Calculated properties

With HISS, we obtain for Sn2GeSi (C2/m) a volume of 27.1 Å³ per atom.
Calculations on SrSi₇N₁₀ (Pc) with DFT-r2SCAN yield a rms displacement at 298 K (N, a) of 0.070 Å, a rms displacement at 298 K (N, b) of 0.069 Å and a rms displacement at 298 K (N, c) of 0.069 Å.
Calculations on purple plague (AuAl₂) (Fm3̄m) with DFT-r2SCAN yield a rms displacement along one axis at 0 K (Au) of 0.031 Å and a rms displacement along one axis at 0 K (Al) of 0.052 Å.
Calculations on In₄AlPAs₄ (Imm2) (at 3 GPa) with DD-PBE0 yield a calculated band gap of 0.93 eV.
Calculations on YMgPd₂Ga₂ (P3̄m1) with DFT-r2SCAN yield a wavelength (dip in reflectance) of 430 nm and a reflectance (dip in reflectance) of 35 %.
Calculations on Ti2SiC (P4/mmm) with SevenNet-l3i5 (machine-learned potential) yield an energy of formation of -0.23 eV per atom.
With r2SCAN+rVV10 with HSE06 band edges, we obtain for Cr substituting for Ge (Cr_{Ge}) in K₄GeSe₄ (P4̄3n) (site 2a at 0 0 0) a unpaired electrons (charge +1) of 1, a unpaired electrons (charge 0) of 2 and a unpaired electrons (charge -1) of 3.
Calculations on La₃Ga₂Al₄ (C2/m) with DFT-r2SCAN yield a nearest neighbours (Ga–Al) of 2.52 Å and a nearest neighbours (La–Al) of 3.36 Å.
Calculations on monoclinic ScOF (at 300 K) with DFT-r2SCAN yield a cubic forces at classical thermal displacements percent of harmonic of 13, a four phonon percent of heat carrying phonons scattering of 8 and a tunnelling percent of conductivity of 7.
Calculations on BaSr₂CaSe₄ (P2/m) with DFT-HSE06 yield a calculated widest gap near the Fermi level of 2.942 eV and a calculated gap between filled and empty levels of 2.942 eV.
Calculations on Au₂ScO₄ (C2/c) with DFT-r2SCAN yield a bulk over shear modulus of 3.34, a longitudinal sound speed of 4.78 km/s, a transverse sound speed of 2.21 km/s, a mean sound speed of 2.49 km/s, a Debye temperature of 325 K and a minimum lattice thermal conductivity of 0.98 W/(m K).
Calculations on the V₁₁Fe(0 0 1) surface (Immm) (6.2 Å film) with DFT-PBEsol yield a surface energy of 2.94 J/m².